DFT results

amorphous Ni57Fe33B10
functional: DFT (r2SCAN)
remark: a learned potential made the glass
phonon contribution to the entropy at 300 K: 3.39 k_B per atom
zero point energy EZP: 41.1 meV per atom

La3Co2Zn3 (Cmcm)
functional: DFT (r2SCAN)
energy above the convex hull: 97 meV per atom
cohesive energy of the solid: 3.36 eV atom⁻¹
DOS at EF: 0.71 per eV per atom
unrenormalised electronic heat capacity coefficient: 13.36 mJ/(mol K²)
mass density: 6.89 g/cm^3

ScNb4Fe5 intermetallic (#123)
functional: PBEsol+DMFT
electronic specific heat coefficient Cel/T: 65.42 mJ/(mol K²)

TiPdNiGa intermetallic (#216)
functional: DFT-PBEsol
softest optical mode frequency at q = 0 (negative if unstable): 89.85 cm⁻¹
mean linear expansion coefficient α at 300 K: 13.62 10⁻⁶/K
thermodynamic Grüneisen parameter γth at 300 K: 2.478
Cp at 300 K: 99.92 J/(mol K)
third-law entropy at 298.15 K: 150.04 J/(mol K)